Simulation summary

compound	space group	case	method	remark	result
interface of β-(Al0.75In0.25)2O3 with β-Al0.75In0.25GaO3, strained to β-Ga2O3 (010)	-	-	a dielectric-dependent hybrid+SOC	-	electron barrier from the first layer into the second -0.275 eV; calculated first layer's gap 6.08 eV; calculated second layer's gap 5.54 eV
Au6SnSb (gold tin antimonide)	I4/mmm	-	r2SCAN	-	permittivity at 633 nm (ε1) -13; permittivity at 633 nm (ε2) 24
Fe0.75Mo0.25	Im-3m	random-alloy phase	r2SCAN	-	mean nearest neighbour distances (Fe–Fe) 2.52 Å; mean nearest neighbour distances (Fe–Mo) 2.57 Å; mean nearest neighbour distances (Mo–Mo) 2.58 Å
CaEuPd4Tl2	P-6m2	-	r2SCAN	-	plasma frequency 4.43 eV; rms Fermi velocity 5.61 ×10⁵ m/s; resistivity times mean free path 15.3 ×10⁻¹⁶ Ω m²; lowest plasma frequency 3.02 eV; highest plasma frequency 4.99 eV; resistivity times mean free path along best axis 12.1 ×10⁻¹⁶ Ω m²
rhenium(VI) fluoride	R-3	at 2 GPa	rVV10	-	calculated band gap 0.00 eV
P6/mmm YB2(10-11) on P21/c SrBiO3(010)	-	-	r2SCAN+rVV10	this method failed a lab check: work of separation	work of separation 4.02 J/m²
BaLa2Se4	Pnma	at 600 K	r2SCAN+rVV10	-	frequency below which heat is carried (50%) 39 cm-1; frequency below which heat is carried (90%) 99 cm-1
příbramite (copper antimony diselenide)	Pnma	antisite Sb on the Cu sublattice, in the growth that favours it most	r2SCAN+rVV10 with HSE06 band edges	further charges may be stable	formation energy with Fermi level at valence band top (charge +2) 0.71 eV; formation energy with Fermi level at valence band top (charge +1) 1.88 eV; formation energy with Fermi level at valence band top (charge 0) 3.07 eV
C9H4Br3N	P21/c	-	r2SCAN+rVV10	-	energy above hull 302 meV/atom; cohesive energy 5.09 eV/atom; density 2.63 g/cm³
ErMoO4Cl	C2/m	antisite Er on the Mo sublattice	r2SCAN with HSE06 band edges	4f levels left out	transition level above valence band (+1/0) 0.50 eV; transition level below conduction band (+1/0) 3.26 eV; transition level above valence band (-2/-3) 2.16 eV; transition level below conduction band (-2/-3) 1.60 eV
V-Re compound V2Re7	P-3m1	-	BLYP	-	calculated band gap 0.00 eV
Al3BC	Pnma	-	HSEsol	-	net moment 0.00 μB per atom